Simulation summary

formula	space group	system	functional	remark	result
PaOTeI	R3m	-	r²SCAN+rVV10 shifted to the HSE06 gap	-	long-wavelength refractive index 3.48; high-frequency dielectric constant ε∞ 12.1; 589 nm refractive index 3.29; static electronic birefringence 0.153; Δn(589 nm) 0.201; threshold energy for direct absorption of 1 per micrometer 0.87 eV
Hf2TaRu5Si2	P4/mbm	-	r2SCAN	-	ΔHf -0.77 eV per atom
Sr2AgP	R-3m, No. 166	-	HSE06	-	calculated Eg (direct) 1.296 eV
Ba2ZnF6	I4/mmm, No. 139	-	r2SCAN	-	shear modulus μ 30.5 GPa; E 79.5 GPa; Poisson's ratio 0.30; D_calc 5.56 g/cm3; bulk modulus of elasticity 66.6 GPa; universal elastic anisotropy (AU) 0.53
CsRb2MoCl8	P2/m, No. 10	-	r²SCAN+U+rVV10	-	first-neighbor distance r(Mo–Cl) 2.38 Å; NN Cl–Cl separation 2.72 Å; first-neighbor distance r(Rb–Cl) 3.15 Å; first-neighbor distance r(Cs–Cl) 3.68 Å
Sr2Zn5Sn3	Cmm2	Ca substituting for Sr (next to 4 Sn and 12 Zn), 1 in 6	HSE06	-	average DOS within approximately ±0.4 eV of the Fermi level 0.220 states/eV per atom
ordered PbZr0.5Ti0.5O3	R3m, No. 160	point defect Cu_i	DD-RSH-CAM	-	(3+/2+) level relative to the valence band maximum 0.03 eV; (3+/2+) level's depth below the conduction band minimum 4.33 eV; (2+/+) level relative to the valence band maximum 3.01 eV; (2+/+) level's depth below the conduction band minimum 1.34 eV
Ga7Al4As11	R3m, No. 160	-	HSE06, with r²SCAN's spin-orbit correction	-	calculated absorber band gap in the cell 1.50 eV
K2HgZn2H6	P-1	-	r2SCAN	-	VB1–VB2 splitting 0.43 eV
UH2Br	R-3m	-	r²SCAN+rVV10	-	largest magnetic moment from the spin density integrated over an atomic sphere 2.15 μ_B
In3Al2N4Sb	R3m, No. 160	at 3 GPa	LDA	-	average DOS within approximately ±0.2 eV of the Fermi level 0.168 states/eV per atom
Ca3Si8P14	P21/c, No. 14	point defect v_Si, site 4e at 0.08 0.19 0.46	r²SCAN with HSE06 band edges	further charges may be stable	(+/0) level relative to the valence band maximum 0.15 eV; donor ionization energy (+/0) 1.37 eV
RbNa2SbO4	I-42m, No. 121	-	r²SCAN shifted to the HSE06 gap	-	threshold energy for direct absorption of 1 per micrometer 4.52 eV; calculated absorption onset energy minus bandgap 0.03 eV; threshold energy for direct absorption of 10 per micrometer 4.93 eV; coefficient of direct absorption for 589 nm light 0.00 per μm; ideal solar cell efficiency for a 0.5 μm thick absorber with direct absorption only 0.0 %
Mn2CoGe	P4/mmm, No. 123	-	r2SCAN	-	3d-projected local density of states at the Fermi level per eV per manganese atom 0.25; 3d-projected local density of states at the Fermi level per eV per cobalt atom 0.15; 4s-projected local density of states at the Fermi level per eV per germanium atom 0.046; 4p-projected local density of states at the Fermi level per eV per germanium atom 0.29
ordered Hf2Sn0.5Ge0.5	P4/mcc, No. 124	-	r2SCAN	-	plasma frequency ωp 3.37 eV; rms electron group velocity at EF 5.00 ×10⁵ m/s; electrical resistivity times electron MFP 23.2 ×10⁻¹⁶ Ω m²; minimum plasma frequency 2.60 eV; ωp,max 4.54 eV; ρλ product along the best axis 13.8 ×10⁻¹⁶ Ω m²
Y4Ir2AgAuC2	I4/mmm, No. 139	-	PBEsol+SOC	-	ΔHf -0.64 eV per atom